When GaGeTe on MoSi2N4 is calculated with HSE06 with r2SCAN's spin-orbit shift, the calculated bandgap of MoSi$_2$N$_4$ is 2.40 eV and the calculated bandgap of GaGeTe is 1.58 eV.
When the InSe/HgI$_2$ vdW heterojunction is calculated with HSE06 with r2SCAN's spin-orbit shift, the calculated bandgap of HgI$_2$ is 2.560 eV and the calculated bandgap of InSe is 2.388 eV.